According to DFT-r2SCAN, Y2Co2Ga (No. 65) has an electric field gradient Vzz at Ga of -5.86 ×10²¹ V/m², a gallium electric field gradient (EFG) asymmetry parameter of 0.41, a Ga quadrupolar coupling magnitude of 24.2 MHz and a highest zero-field quadrupole resonance frequency of the Ga nuclei of 12.4 MHz.
According to r²SCAN+rVV10, Rb2NaScI6 (No. 225) has an electric field gradient Vzz at Rb of 0.00 ×10²¹ V/m², an electric field gradient Vzz at Na of 0.00 ×10²¹ V/m², an electric field gradient Vzz at Sc of 0.00 ×10²¹ V/m², an electric field gradient Vzz at I of 19.0 ×10²¹ V/m², an iodine electric field gradient (EFG) asymmetry parameter of 0.00 and an I quadrupolar coupling magnitude of 316 MHz.